DFT results

According to rev-vdW-DF2, 3R-WS2 in R3m has a unit cell volume (hexagonal axes) of 161.7 Å³ and a number of formula units Z of 3.